Simulation summary

MnxMg1−xV2O6 (x = 0.214) (C2/m, #12), statistically disordered mixed crystal by r²SCAN+U → net spin moment 0.12 μB/atom